MS-B86bl gives Hf2Ta3VC4 (hafnium tantalum vanadium carbide) in C2 a conventional cell volume (Z = 2) of 265.6 Å³.
GFN1-xTB (tight binding) predicts that AsIn2P in P-4m2 has a unit cell volume of 109.0 Å³ and a number of formula units Z of 1.
HSE06+D3 predicts that In7GaSb8 in P-4m2 has a volume of the conventional unit cell (16 atoms) of 521.6 Å³ and a volume per atom of 32.60 Å³.
DFT (PBEsol) gives YAg2Si2 (yttrium silver silicide) in I4/mmm a cell volume of 178.5 Å³, a number of atoms in the cell of 10 and a volume per atom of 17.85 Å³.
MEAM (force field) gives fcc aluminum a unit-cell volume of 66.17 Å³ and a number of atoms in the cell of 4.
DFT (PBEsol) gives the Ir-Pd-In compound IrPd3In4 in P4/mmm a unit cell volume (Z = 1) of 135.6 Å³ and a volume per atom of 16.95 Å³.
PET-OMAD-S (machine-learned potential) gives SnGe (tin germanide) in I-4m2 a conventional cell volume of 90.13 Å³, a number of formula units Z of 2 and a volume per atom of 22.53 Å³.
r2SCAN meta-GGA gives Ti8Ni3Ru in P4/mmm a unit cell volume (Z = 1) of 175.6 Å³.
DFT (PBEsol) gives In2O3 (indium oxide) in P-42_1c a unit cell volume of 306.7 Å³ and a number of atoms in the cell of 20.
r2SCAN meta-GGA predicts that the Zr-Co-Zn compound ZrCo4Zn in F-43m has a unit cell volume (Z = 4) of 311.5 Å³.
r2SCAN+U predicts that GeO4V in Cc has a conventional cell volume of 454.1 Å³ and a number of formula units Z of 8.
PBE+U predicts that FeNi2F9 in P-3m1 has a unit cell volume of 167.6 Å³, a number of atoms in the cell of 12 and a volume per atom of 13.97 Å³.
DFT (PBEsol) gives InP (indium phosphide) in P4_2/mnm a unit-cell volume of 214.3 Å³ and a number of atoms in the cell of 8.
DFT (PBEsol) gives Ge2N8Si3Zr in C2 a cell volume of 307.0 Å³ and a number of atoms in the cell of 28.
r2SCAN meta-GGA predicts that VCrFeSi (vanadium chromium iron silicide) in F-43m (remark: doubtful) has a unit cell volume (Z = 4) of 181.9 Å³ and a volume per atom of 11.37 Å³.
PET-OMat-S (machine-learned potential) predicts that the Ti-Ta-Ni-Au compound TiTaNiAu in P4mm has a unit cell volume of 62.80 Å³, a number of atoms in the cell of 4 and a volume per atom of 15.70 Å³.
r2SCAN meta-GGA gives Fe7Co4Ga in P-1 a volume of the conventional unit cell (Z = 1) of 139.8 Å³ and a volume per atom of 11.65 Å³.
r2SCAN+rVV10 gives C20H8N2S4 in P2_1/c a cell volume V (Z = 2) of 777.9 Å³.
r2SCAN meta-GGA gives the La-Cd-Ga compound La2Cd3Ga2 in C2/m a cell volume (14 atoms) of 345.1 Å³.
DFT-LDA gives sudburyite (palladium antimonide) in P6_3/mmc a unit cell volume (4 atoms) of 79.09 Å³.
r2SCAN meta-GGA gives GeSbTe4Y in P2_1/m a unit cell volume (14 atoms) of 465.6 Å³.
DFT-LDA gives Ru2IrO6 (ruthenium iridium oxide) in P-3m1 a unit cell volume of 82.15 Å³ and a number of formula units Z of 1.
PET-OMat-S (machine-learned potential) gives Pt16BiSb in C2/m a cell volume V (Z = 2) of 589.8 Å³ and a volume per atom of 16.38 Å³.
HSE06 hybrid DFT gives CoRhAs2 (cobalt rhodium arsenide) in P-3m1 a volume of the conventional unit cell of 57.83 Å³, a number of atoms in the cell of 4 and a volume per atom of 14.46 Å³.